Ga2AsSe (P4/mmm) | r²SCAN | unit cell volume (Z = 1): 77.92 Å³
Sr3As2 (Immm) | GGA-PBEsol | conventional cell volume (Z = 2): 389.2 Å³
Nb2Se5 (R-3m) | r2SCAN+rVV10 | conventional cell volume (hexagonal axes, 21 atoms): 463.9 Å³
Ba2Nb6O15(TeO3)2 (C2/m) | r²SCAN | cell volume V: 915.7 Å³ | number of formula units Z: 2
cubic barium fluoride (Fm-3m) | LDA | unit-cell volume (Z = 4): 222.6 Å³
K2PdHg2Cl8 (C2/m) | r²SCAN | unit cell volume: 705.2 Å³ | number of atoms in the cell: 26
K3Sc(PO4)2 (P-3m1) | r2SCAN+rVV10 | cell volume V (Z = 1): 191.2 Å³ | volume per atom: 13.66 Å³
VAsTe4 (C2/m) | r2SCAN+rVV10 | conventional cell volume: 337.7 Å³ | number of atoms in the cell: 12 | volume per atom: 28.14 Å³